Computed values

## BaPt<sub>3</sub>Au<sub>2</sub> (P6/mmm, No. 191)
r²SCAN results
reflectance (450 nm): 51 %
reflectance (550 nm): 57 %
reflectance (633 nm): 60 %
reflectance (650 nm): 60 %

## SrCuAl<sub>3</sub> (I4mm, No. 107)
r²SCAN results
reflectance (450 nm): 51 %
reflectance (550 nm): 58 %
reflectance (633 nm): 55 %
reflectance (650 nm): 53 %